At the HSE06 + spin-orbit coupling level, holes in the valence band of tetragonal Ag2Cu2S4Ti (I-42m) shows a peak relaxation-time-normalized power factor at 300 K of 14 ×10¹⁰ W/(m K² s), a peak relaxation-time-normalized power factor at 600 K of 30 ×10¹⁰ W/(m K² s) and a peak relaxation-time-normalized power factor at 900 K of 39 ×10¹⁰ W/(m K² s).
At the r2SCAN+rVV10 level, monoclinic CdGa4Sb4Te4Zn3 (Cm) shows a total magnetic moment per atom of 0.0 Bohr magnetons per atom.
According to AM05, Zn2AlIn3O8 (R-3m) (remark: doubtful: it includes the strain energy of another functional's geometry) has an alloy formation enthalpy from the Fd-3m parent compounds ZnAl2O4 and ZnIn2O4 of 46.16 meV/atom.
According to r2SCAN, monoclinic BiNi2SbSr (P2_1/m) has a hyperbolic window width of 0.00 eV and a ⟨ε2^inter⟩ (800–2500 nm) of 30.